Computed values

crystal & space group & system & method & remark & result \\
\hline
orthorhombic Cs$_{2}$Te$_{3}$ & Immm, #71 & - & HSE06 hybrid DFT & - & calculated bandgap 1.29 eV \\
trigonal Sc$_{2}$GaF$_{9}$ & P$\bar{3}$m1, #164 & holes & r²SCAN + SOC & - & thermoelectric power (TEP) at 300 K with doping of 1e+18 per cubic centimetre 816 μV K⁻¹; thermoelectric power (TEP) at 300 K with doping of 1e+19 per cubic centimetre 618 μV K⁻¹; thermoelectric power (TEP) at 300 K with doping of 1e+20 per cubic centimetre 419 μV K⁻¹; thermoelectric power (TEP) at 300 K with doping of 1e+21 per cubic centimetre 221 μV K⁻¹ \\
HfCo2Cu & P4/mmm & - & r2SCAN meta-GGA & - & total magnetic moment per atom 0.21 μB per atom \\
Hf2Pt2AlSb & Fdd2 & neutral Hf vacancy, 24-atom cell, from the pure elements & SevenNet-0 (machine-learned potential) & - & energy of formation 2.32 eV \\
a-Mo$_{0.59}$Nb$_{0.25}$Ti$_{0.16}$ & - & - & r2SCAN meta-GGA & a learned potential made the glass; some cells are partly ordered; not converged & thermopower at 300 K 2.7 μV K⁻¹ \\
Mg6AgGa2 & C2/m & - & r2SCAN meta-GGA & - & interband ε$_{2}$ at 3 eV 6.5; interband ε$_{2}$ at 5 eV 1.2 \\
NiAg5 & Cmmm & +1.5% biaxial strain in the (001) plane, other dimensions held & DFT (PBEsol) & - & lowest q = 0 optical phonon frequency ν$_{opt}$ (minus sign if imaginary) 90.18 cm⁻¹ \\
triclinic Ca$_{2}$Fe$_{3}$RuGe$_{4}$ & P1, #1 & - & r2SCAN meta-GGA & the magnetic order is undecided & total magnetic moment per atom 0.00 μB per atom \\